Calculated properties

crystal	space group	theory	result
Pb₂LiRbTe₃	#160	r²SCAN	cell volume (hexagonal axes, Z = 3) 740.5 Å³
CuPtW	#129	r²SCAN-L	volume of the conventional unit cell 86.91 Å³; number of formula units Z 2
Al₂NiCo	#6	GGA-PBE	conventional cell volume (12 atoms) 142.6 Å³
rutile molybdenum dioxide	#136	mBEEF	unit cell volume (Z = 2) 68.43 Å³
Na₂RbI₃	#71	r²SCAN+rVV10	cell volume V 474.4 Å³; number of formula units Z 2
SnTi	#62	r²SCAN	unit-cell volume 161.4 Å³; number of atoms in the cell 8
Al₄GaCu₇	#2	r²SCAN	conventional cell volume (12 atoms) 152.5 Å³; volume per atom 12.71 Å³
Al₆BaLi₄O₁₂	#217	r²SCAN	conventional cell volume (46 atoms) 617.3 Å³
NbMg₂Li₃O₆	#70	r²SCAN	conventional cell volume (96 atoms) 884.2 Å³
SnAl₃Cu₁₂	#187	r²SCAN	cell volume 201.4 Å³; number of atoms in the cell 16; volume per atom 12.59 Å³
VMoS3	P21/m	r²SCAN	cell volume 167.8 Å³; number of atoms in the cell 10
Ti3NbCo4Cu2	Amm2	PET-OMat-S (machine-learned potential)	cell volume V 270.6 Å³; number of formula units Z 2
B19 PtV	-	HISS+SOC	conventional cell volume 55.09 Å³; number of atoms in the cell 4
cadmium tin arsenide	#25	SevenNet-l3i5 (machine-learned potential)	conventional cell volume 118.3 Å³; number of atoms in the cell 4; volume per atom 29.57 Å³
Ni₃Ir₂	#139	PET-OMat-S (machine-learned potential)	cell volume (Z = 2) 123.8 Å³; volume per atom 12.38 Å³
WTaN₂	#123	revTPSS	unit cell volume 41.76 Å³; number of atoms in the cell 4
CsNa2VO4	I-42m	SCAN+rVV10	volume of the unit cell (Z = 2) 261.1 Å³
Cr₂YSiC	#63	r²SCAN	unit-cell volume 296.8 Å³; number of formula units Z 4
HfTaO3N	Amm2	r²SCAN	volume of the conventional unit cell (Z = 2) 146.4 Å³; volume per atom 12.20 Å³
Cs2NaGaOS2	P21/c	r²SCAN	unit cell volume (Z = 4) 792.4 Å³
Pb₂SSe	#166	r²SCAN	unit cell volume (hexagonal axes) 336.4 Å³; number of formula units Z 3
TiKSSe	#25	DFT-LDA	unit cell volume 112.9 Å³; number of atoms in the cell 4
Al₅Au₂CuLa₂	#72	r²SCAN	unit cell volume 812.4 Å³; number of formula units Z 4; volume per atom 20.31 Å³
Hf₂ZrS	#63	PET-OMat-S (machine-learned potential)	unit-cell volume 306.8 Å³; number of atoms in the cell 16